First-principles data

With vdW-DF2, we obtain for Al₂Co₃Ru₃ (P6̄m2) (remark: doubtful) a unit cell volume (8 atoms) of 111.3 Å³.
Calculations on Al₃Li₃Ni₂O₈ (C2/m) with r2SCAN+U yield a unit cell volume of 264.6 Å³ and a number of formula units Z of 2.
With HSEsol, we obtain for HTi₂ (C2/m) a unit cell volume (6 atoms) of 68.85 Å³.
With LDA+SOC, we obtain for Sr4SeS3 (Cmmm) a unit cell volume of 423.2 Å³, a number of formula units Z of 2 and a volume per atom of 26.45 Å³.
Calculations on hexagonal cupric selenide with OFR2 yield a unit cell volume of 233.9 Å³ and a number of atoms in the cell of 12.
Calculations on CoCu₂Ni (P4mm) with GGA-PBE yield a unit cell volume of 45.68 Å³ and a number of formula units Z of 1.
With GGA-PBEsol, we obtain for La2S3 (P21/m) a unit cell volume (10 atoms) of 260.4 Å³ and a volume per atom of 26.04 Å³.
Calculations on SiHCl (Pnma) with r2SCAN+rVV10 yield a unit cell volume of 257.5 Å³, a number of formula units Z of 4 and a volume per atom of 21.46 Å³.
With r²SCAN, we obtain for ScAlTa2O8 (Cmmm) a unit cell volume (24 atoms) of 265.6 Å³.
With MACE-MPA-0 (machine-learned potential), we obtain for rocksalt stannous sulfide (Fm3̄m) a unit cell volume of 201.1 Å³ and a number of atoms in the cell of 8.
Calculations on In3P2As (I-4m2) with r2SCAN+D4 yield a unit cell volume of 316.5 Å³ and a number of formula units Z of 2.
Calculations on Al₂GaN₆Y₃ (P3m1) with r²SCAN yield a unit cell volume of 172.7 Å³, a number of formula units Z of 1 and a volume per atom of 14.40 Å³.
Calculations on La2ScVO6 (P4/mmm) with PET-OMat-S (machine-learned potential) yield a unit cell volume of 129.7 Å³ and a number of formula units Z of 1.
With GGA-PBE, we obtain for BiCsGeS₄ (P2₁/c) a unit cell volume (28 atoms) of 862.1 Å³ and a volume per atom of 30.79 Å³.
With r²SCAN, we obtain for Ge₂SiTi₆ (P6̄2m) a unit cell volume (9 atoms) of 144.4 Å³.
With GGA-PBEsol, we obtain for AlO₆Pb₂Ta (Fm3̄m) a unit cell volume (40 atoms) of 480.1 Å³.